VTaO$_{4}$ [C2/m] by r2SCAN+U -> stiffness coefficient c$_{11}$ 282 GPa, stiffness coefficient c$_{12}$ 135 GPa, stiffness coefficient c$_{13}$ 113 GPa, stiffness coefficient c$_{22}$ 376 GPa, stiffness coefficient c$_{23}$ 106 GPa, stiffness coefficient c$_{33}$ 339 GPa
Mn$_{9}$W$_{2}$Hf [R$\bar{3}$m] by DFT (r2SCAN) -> Drude plasma energy ħΩ_p 1.51 eV, Fermi velocity v$_{F}$ (rms) 1.13 ×10⁵ m/s, resistivity–mean free path product (ρλ) 26.8 ×10⁻¹⁶ Ω m², lowest plasma frequency ω$_{p}$ 1.02 eV, maximum Drude plasma frequency 1.70 eV, electrical resistivity times electron mean free path (ρ·λ) for transport along the best axis 21.7 ×10⁻¹⁶ Ω m²
Sn$_{6}$Fe$_{6}$Tb [Cmcm] by DFT (r2SCAN) -> Drude plasma energy ħΩ_p 1.82 eV, Fermi velocity v$_{F}$ (rms) 2.47 ×10⁵ m/s, resistivity–mean free path product (ρλ) 39.4 ×10⁻¹⁶ Ω m², lowest plasma frequency ω$_{p}$ 1.71 eV, maximum Drude plasma frequency 1.90 eV, electrical resistivity times electron mean free path (ρ·λ) for transport along the best axis 38.2 ×10⁻¹⁶ Ω m²
Ga2GeSe [I-42d], (110) surface, ending in Ga over GeSe, from the bulk band edges by hybrid DFT (HSE06) -> E$_{vac}$ − E$_{VBM}$ 5.2 eV
zinc-blende ZnSe, europium substituting for zinc (EuZn), in the growth that favours it most by r2SCAN with HSE06 band edges (remark: further charges may be stable) -> E$_{form}$ at the VBM (q = 0) 1.75 eV
Fe$_{64}$B$_{28}$W$_{8}$ amorphous alloy by DFT (r2SCAN) (remark: a learned potential made the glass; this method failed its lab check) -> phononic thermal conductivity k$_{ph}$ at room temperature 0.71 W/mK
InZnHfMg [Pmmm] by DFT (r2SCAN) -> V$_{zz}$ at the In nucleus 14.9 ×10²¹ V/m², In-site field-gradient asymmetry parameter 0.45, abs(C$_{Q}$) for In 278 MHz, highest-frequency In NQR line 45.6 MHz
Zr$_{3}$Sc$_{5}$N$_{8}$ [R$\bar{3}$m] by DFT (r2SCAN) -> crystallographic density D$_{x}$ 5.45 g/cm3, energy above the convex hull of competing phases 3 meV per atom, atomization energy per atom 6.85 eV per atom, total density of states (TDOS) at E$_{F}$ 0.21 per eV per atom
MnCuCs$_{2}$I$_{5}$Cl [Fmm2] by r2SCAN+rVV10 (remark: doubtful) -> volume per atom 36 Å³/atom
YLaK$_{2}$Te$_{4}$ [P2/m] by r2SCAN+rVV10 -> V$_{zz}$ at the La nucleus 1.77 ×10²¹ V/m², La-site field-gradient asymmetry parameter 0.57, abs(C$_{Q}$) for La 8.81 MHz, highest-frequency La NQR line 1.82 MHz, V$_{zz}$ at the Y nucleus 0.63 ×10²¹ V/m², Y-site field-gradient asymmetry parameter 0.36
Al$_{12}$CoMn [Amm2], (100) surface, half a layer of Al termination above 2 Al by DFT (r2SCAN) -> workfunction 4.4 eV
Pt$_{3}$Al [Pm$\bar{3}$m] by hybrid DFT (HSE06) -> calculated energy band gap 0.0 eV